Simulation summary

Co4ZnGa5 (P4/mmm, tetragonal); r²SCAN; nearest neighbours (Co–Ga): 2.44 Å; nearest neighbours (Zn–Ga): 2.68 Å
Ca2Pd3Ge4Si (P-4m2); r²SCAN; nearest neighbours (Pd–Ge): 2.46 Å; nearest neighbours (Ge–Si): 2.57 Å; nearest neighbours (Ca–Ge): 3.13 Å
SrPd2PtAs (P4/nmm, tetragonal); r²SCAN; nearest neighbours (Pt–As): 2.37 Å; nearest neighbours (Pd–As): 2.48 Å; nearest neighbours (Sr–Pt): 3.11 Å
Co3Ge4 (C2/m, monoclinic); r²SCAN; nearest neighbours (Co–Ge): 2.31 Å; nearest neighbours (Co–Co): 2.36 Å
Pt6InGa (P4/mmm, tetragonal); r²SCAN; nearest neighbours (Pt–Ga): 2.75 Å; nearest neighbours (Pt–Pt): 2.75 Å; nearest neighbours (Pt–In): 2.80 Å
BaNpO3 (Pnma, orthorhombic); r²SCAN+U; nearest neighbours (Np–O): 2.25 Å; nearest neighbours (Ba–O): 2.69 Å
Ni2ZnAl (Fm-3m); r²SCAN; nearest neighbours (Ni–Al): 2.47 Å; nearest neighbours (Ni–Zn): 2.47 Å
CsAgHfBr6 (P-31c); r²SCAN+rVV10; nearest neighbours (Hf–Br): 2.62 Å; nearest neighbours (Ag–Br): 2.85 Å; nearest neighbours (Cs–Br): 3.56 Å
Pd4Al3 (R-3, rhombohedral); r²SCAN; nearest neighbours (Pd–Al): 2.59 Å; nearest neighbours (Pd–Pd): 2.66 Å
Hf4Cu2Zn5 (P2/m, monoclinic); r²SCAN; nearest neighbours (Cu–Cu): 2.46 Å; nearest neighbours (Cu–Zn): 2.54 Å; nearest neighbours (Zn–Zn): 2.56 Å; nearest neighbours (Hf–Cu): 2.68 Å
K2NaAgF4 (P2/m, monoclinic); r²SCAN; nearest neighbours (Na–F): 2.37 Å; nearest neighbours (Ag–F): 2.47 Å; nearest neighbours (K–F): 2.57 Å
Co3Pd5 (Cmmm, orthorhombic); r²SCAN; nearest neighbours (Co–Pd): 2.59 Å
C14 WFe2; r²SCAN; nearest neighbours (Fe–Fe): 2.35 Å; nearest neighbours (W–Fe): 2.77 Å
dipotassium ditungstate (K2W2O7) (P2_1/c, monoclinic); r²SCAN; nearest neighbours (W–O): 1.76 Å; nearest neighbours (K–O): 2.68 Å
CaIr4Ge6 (I-42m, tetragonal); r²SCAN; nearest neighbours (Ir–Ge): 2.40 Å; nearest neighbours (Ca–Ir): 3.06 Å
La2CoPdC (P4/mmm, tetragonal); r²SCAN; nearest neighbours (Co–C): 1.81 Å; nearest neighbours (La–C): 2.66 Å; nearest neighbours (La–Pd): 3.22 Å